Simulation summary

Within PBEsol, SnZn<sub>2</sub>S<sub>3</sub> (P-3m1) is found to have a conventional cell volume (6 atoms) of 109.1 Å³ and a volume per atom of 18.19 Å³.